Calculated properties

Compound  Symmetry  Theory  Result
TaNbAs2  Imm2  DFT-r2SCAN  energy above hull 0.0 meV/atom; cohesive energy 5.75 eV/atom; states at Fermi level 0.05 per eV per atom; unenhanced Sommerfeld coefficient 0.52 mJ/(mol K²); density 10.07 g/cm³; formation energy with spin-orbit coupling -0.716 eV/atom
YCoZn  Amm2  DFT-r2SCAN  energy above hull 146 meV/atom; cohesive energy 3.59 eV/atom; states at Fermi level 0.65 per eV per atom; unenhanced Sommerfeld coefficient 4.59 mJ/(mol K²); density 6.53 g/cm³
I₂O₅  P2₁/c  r2SCAN+rVV10  isochoric heat capacity (50 K) 32.2 J/(mol K); isochoric heat capacity (100 K) 67.9 J/(mol K); isochoric heat capacity (200 K) 112.0 J/(mol K); isochoric heat capacity (298 K) 135.8 J/(mol K); isochoric heat capacity (600 K) 161.7 J/(mol K); isochoric heat capacity (1000 K) 169.4 J/(mol K)
Ag₂CdSiSe₄  I4̄2m  r2SCAN+rVV10  vibrational entropy (50 K) 75.2 J/(mol K); vibrational entropy (100 K) 152.8 J/(mol K); vibrational entropy (200 K) 262.4 J/(mol K); vibrational entropy (298 K) 335.2 J/(mol K); vibrational entropy (600 K) 470.4 J/(mol K); vibrational entropy (1000 K) 571.2 J/(mol K)